Computed values

orthorhombic diniobium pentoxide (space group Pmm2)
functional: PET-OMat-S (machine-learned potential)
volume of the conventional unit cell (14 atoms): 182.6 Å³
volume per atom: 13.04 Å³

PdNi6Au2In3 (space group P3m1)
functional: PET-OMat-S (machine-learned potential)
volume of the unit cell: 179.5 Å³
number of formula units Z: 1